DFT results

Task: estimate the r2SCANh result for monoclinic calcium zirconium carbide Ca11ZrC24 (space group C2/m, No. 12).
Answer: total spin moment 0.00 μB per formula unit

Q: What does r2SCAN meta-GGA give for orthorhombic potassium sodium chloride K7Na3Cl10 (space group Cmmm, No. 65)?
A: The net magnetic moment per formula unit is 0.00 μB.

Task: estimate the r2SCAN+U+rVV10 result for K2NaVCl6 (space group Fm-3m).
Answer: magnetic moment 0.00 μB/formula unit

Q: What does HSE06 hybrid DFT give for Pb2ZnTeO6 (space group R-3)?
A: The total magnetic moment is 0.00 μB per formula unit.